DFT results

Calculations on the (100) AgNbSe3 surface [Cmcm] (thickness t = 3.5 Å) with HISS yield a calculated band gap Eg of 1.70 eV.
With r²SCAN, we obtain for LaMoN2 [P4/mmm] a calculated band gap Eg of 0.00 eV.
Calculations on CdSbP [C2] (+0.5% axial strain in the [100] direction) with HSE06 yield a calculated band gap Eg of 0.77 eV.
With evGW0@PBEsol, we obtain for SnPS3 [R-3] a calculated band gap Eg of 2.30 eV.
Calculations on Ag4In3GaO8 [P-3m1] with HSE06 yield a calculated band gap Eg of 1.68 eV.
Calculations on InPbSb [P63mc] with PBEsol yield a calculated band gap Eg of 0.00 eV.
With vdW-DF-C09, we obtain for CdHg3Zn2Se6 [P1] a calculated band gap Eg of 0.00 eV.
With r²SCAN, we obtain for TlScMo2O8 [P-3m1] a calculated band gap Eg of 3.93 eV.